PBEsol+DMFT at 600 K with a fixed double counting, paramagnetic gives LaNiO2 (P4/mmm) (double counting: fixed, kelvin: 600) an energy gap from paramagnetic DMFT of 0.0 eV, a largest long-lived local moment along one axis in paramagnetic DMFT of 0.8 μ_B and a highest DMFT-calculated instantaneous local moment along the quantization axis of 1.15 μ_B.